Formula	Symmetry	Functional	Result
YSc₂Al₆	P6/mmm, #191	DFT (PBEsol)	volume of the conventional unit cell 169.8 Å³; number of atoms in the cell 9
PbSnI₄	C2/m, #12	rev-vdW-DF2	unit-cell volume 499.4 Å³; number of formula units Z 2; volume per atom 41.62 Å³
Mn₃ScN₄	I4/mmm, #139	DFT (r2SCAN)	volume of the conventional unit cell (Z = 2) 157.0 Å³; volume per atom 9.810 Å³
ditungsten carbide	Pbcn, #60	DFT (r2SCAN)	cell volume 149.3 Å³; number of atoms in the cell 12
actinium oxychloride	P4/nmm, #129	DFT (r2SCAN)	unit-cell volume (Z = 2) 129.4 Å³; volume per atom 21.57 Å³
CaCoF₄	I4₁/a, #88	hybrid DFT (HSE06)	volume of the unit cell (Z = 4) 309.8 Å³; volume per atom 12.91 Å³
CsAuF₂	R3̄m, #166	PBEsol+U	cell volume V (hexagonal axes) 227.3 Å³; number of atoms in the cell 12
FeB-type zirconium monosilicide	-	revTPSS	unit cell volume 139.1 Å³; number of formula units Z 4
Zn₂Si₂O₃(PO₄)₂	C2, #5	DFT (r2SCAN)	volume of the conventional unit cell (Z = 2) 485.2 Å³; volume per atom 14.27 Å³
Au(HF₂)F₄	C2, #5	r2SCAN+rVV10	cell volume 186.2 Å³; number of formula units Z 2
Fr₂YInCl₆	Fm3̄m, #225	r2SCAN+rVV10	unit cell volume 1412 Å³; number of atoms in the cell 40
CuAl₃	Pm3̄m, #221	EAM (force field)	cell volume V 62.25 Å³; number of atoms in the cell 4
Fe₃Co₄Ga	Im3̄m, #229	DFT (r2SCAN)	unit cell volume (16 atoms) 183.5 Å³
Mg₃ZnSe₄	Cmmm, #65	DFT (PBEsol)	conventional cell volume 316.5 Å³; number of atoms in the cell 16
Au₄TiS₄	I4̄2m, #121	DFT (PBEsol)	unit-cell volume (18 atoms) 378.2 Å³
orthorhombic barium indate	-	hybrid DFT (HSE06)	volume of the conventional unit cell 610.6 Å³; number of formula units Z 4
InGaAl₄P₂Sb₄	Cm, #8	DFT (PBEsol)	cell volume V (Z = 2) 640.2 Å³; volume per atom 26.67 Å³
SrPb₂F₆	Immm, #71	SevenNet-l3i5+D3(BJ) (machine-learned potential)	volume of the conventional unit cell 309.4 Å³; number of formula units Z 2
InGa₄N₅	I4̄m2, #119	PET-OMat-S (machine-learned potential)	conventional cell volume (20 atoms) 251.0 Å³
HZO	I4₁/a, #88	DFT (PBEsol)	unit-cell volume 263.8 Å³; number of atoms in the cell 24; volume per atom 10.99 Å³
SrZrN2	R-3m	MS2	unit cell volume (hexagonal axes, 12 atoms) 174.4 Å³
LiGaSi₇P₂	P3m1, #156	hybrid DFT (HSE06)	volume of the conventional unit cell 219.1 Å³; number of formula units Z 1
Mg₃Zn₂In	P4/mmm, #123	DFT (r2SCAN)	unit cell volume (6 atoms) 115.3 Å³; volume per atom 19.22 Å³
Mg₂Cd₅Se₇	R3m, #160	MACE-MPA-0+D3(BJ) (machine-learned potential)	cell volume (hexagonal axes, 42 atoms) 1180 Å³